First-principles data

Compound & Space group & System & Theory & Remark & Result \\
\hline
hexagonal Sc$_{2}$Zr$_{3}$Sn$_{3}$B & P6$_{3}$/mcm, No. 193 & - & r2SCAN & the magnetic order is undecided & largest atomic magnetic moment 0.27 μB; magnetisation μ$_{0M}$ 0.00 T; abs((N_↑ − N_↓)/(N_↑ + N_↓)) at E$_{F}$ 0.00 %; energy of the lowest non-ferromagnetic order relative to the ferromagnetic state -4 meV per magnetic atom \\
cubic AgIn$_{5}$S$_{8}$ & - & manganese atom occupying an indium lattice site, site 16e at 0.63 0.63 0.63 & HSE06 & - & (+/0) level relative to the valence band maximum 0.35 eV; (+/0) level's depth below the conduction band minimum 0.59 eV; (0/-) level relative to the valence band maximum 0.76 eV; (0/-) level's depth below the conduction band minimum 0.19 eV \\
Gd2H2ICl3 & P3m1 & - & r2SCAN+rVV10 & - & Curie–Weiss temperature -19 K \\
monoclinic KAg$_{3}$Po$_{2}$ & C2/m, No. 12 & - & r2SCAN+rVV10 & - & Fermi-level density of states 0.014 per eV per atom \\